Calculated properties

## Cs2K2P2O7 in Cm, #8
DFT (r2SCAN) results
unit cell volume (Z = 2): 457.6 Å³
volume per atom: 17.60 Å³

## WTc2Si in P4/mmm, #123
DFT (r2SCAN) results
cell volume V: 55.84 Å³
number of atoms in the cell: 4

## AgSbSeTe in P3m1
DFT-PBE results
volume of the conventional unit cell: 107.5 Å³
number of atoms in the cell: 4

## Mg15TaSi16O48 in Cm, #8
DFT (r2SCAN) results
unit cell volume (Z = 2): 1323 Å³
volume per atom: 8.270 Å³